Computed values

Compound	Symmetry	Method	Net moment [μB/atom]
Ba5SbP2	I4/mcm	r2SCAN+rVV10	0.12